r²SCAN run on NbPdAu2 [P4/mmm] finished: energy above the ground-state hull = 85 meV per atom, cohesive energy per atom = 4.52 eV atom⁻¹, density of states at the Fermi level = 0.48 per eV per atom, unenhanced Sommerfeld coefficient γ = 4.52 mJ/(mol K²), ρ_calc = 14.74 g cm⁻³, heat of formation with spin-orbit effects included = -0.205 eV atom⁻¹
r²SCAN run on In₅Th₃ [Cmcm, #63] finished: energy above the ground-state hull = 0.0 meV per atom, cohesive energy per atom = 4.22 eV atom⁻¹, density of states at the Fermi level = 0.48 per eV per atom, unenhanced Sommerfeld coefficient γ = 8.96 mJ/(mol K²), ρ_calc = 9.49 g cm⁻³, heat of formation with spin-orbit effects included = -0.501 eV atom⁻¹
r²SCAN run on Y₆C₂PSe₃ [C2/m, #12] finished: energy above the ground-state hull = 4 meV per atom, cohesive energy per atom = 5.86 eV atom⁻¹, density of states at the Fermi level = 0.18 per eV per atom, unenhanced Sommerfeld coefficient γ = 4.9 mJ/(mol K²), ρ_calc = 5.36 g cm⁻³
r²SCAN run on Al₄ZnBa₃ [Pmmn, #59] finished: energy above the ground-state hull = 18 meV per atom, cohesive energy per atom = 3.02 eV atom⁻¹, density of states at the Fermi level = 0.43 per eV per atom, unenhanced Sommerfeld coefficient γ = 8.00 mJ/(mol K²), ρ_calc = 3.86 g cm⁻³
r²SCAN run on SnPd₅ [Cmmm, #65] finished: energy above the ground-state hull = 6 meV per atom, cohesive energy per atom = 4.31 eV atom⁻¹, density of states at the Fermi level = 0.48 per eV per atom, unenhanced Sommerfeld coefficient γ = 6.72 mJ/(mol K²), ρ_calc = 11.53 g cm⁻³, heat of formation with spin-orbit effects included = -0.344 eV atom⁻¹
r²SCAN run on SnNiPd₂ [P4/mmm, #123] finished: energy above the ground-state hull = 66 meV per atom, cohesive energy per atom = 4.36 eV atom⁻¹, density of states at the Fermi level = 0.30 per eV per atom, unenhanced Sommerfeld coefficient γ = 2.84 mJ/(mol K²), ρ_calc = 10.84 g cm⁻³, heat of formation with spin-orbit effects included = -0.326 eV atom⁻¹
r²SCAN run on Cu₂Ni₅Ta [I4/mmm, #139] finished: energy above the ground-state hull = 22 meV per atom, cohesive energy per atom = 5.02 eV atom⁻¹, density of states at the Fermi level = 0.49 per eV per atom, unenhanced Sommerfeld coefficient γ = 9.28 mJ/(mol K²), ρ_calc = 10.89 g cm⁻³, heat of formation with spin-orbit effects included = -0.152 eV atom⁻¹
r²SCAN run on Ga₃CuRh₄La₂ [P4̄m2, #115] finished: energy above the ground-state hull = 41 meV per atom, cohesive energy per atom = 4.96 eV atom⁻¹, density of states at the Fermi level = 0.46 per eV per atom, unenhanced Sommerfeld coefficient γ = 10.9 mJ/(mol K²), ρ_calc = 8.63 g cm⁻³